Crystal & Symmetry & Theory & Result \\
\hline
YAgSe2 & P-3m1 & HSEsol & cell volume (4 atoms) 93.08 Å³; volume per atom 23.27 Å³ \\
Ta5Nb3C4 & P3m1 & r²SCAN & unit cell volume (12 atoms) 167.0 Å³ \\
Na2O & R-3m & HSE & conventional cell volume (hexagonal axes, Z = 6) 310.6 Å³; volume per atom 17.25 Å³ \\
CsCl-type CsAu & Pm-3m & BLYP & unit cell volume (Z = 1) 94.70 Å³; volume per atom 47.35 Å³ \\
W3S4Se2 & Cm & optB88-vdW & unit-cell volume (Z = 2) 347.7 Å³ \\
hcp Fe & P63/mmc & LDA & unit-cell volume (2 atoms) 19.14 Å³ \\
NbW6MoPt4 & Pm & GGA-PBEsol & conventional cell volume 186.8 Å³; number of atoms in the cell 12; volume per atom 15.57 Å³ \\
FeRh2 & I4/mmm & r²SCAN & cell volume V 82.62 Å³; number of formula units Z 2; volume per atom 13.77 Å³ \\
LiCuP3O9 & P-1 & r²SCAN & unit cell volume 674.8 Å³; number of atoms in the cell 56 \\
Ca2InN & Cmcm & GGA-PBEsol & unit cell volume (16 atoms) 341.2 Å³; volume per atom 21.32 Å³ \\
TaCu3 & Fm-3m & GGA-PBEsol & volume of the unit cell 207.6 Å³; number of atoms in the cell 16 \\
Ba4Fe & Pm-3m & HSE & volume of the unit cell (5 atoms) 281.1 Å³; volume per atom 56.23 Å³ \\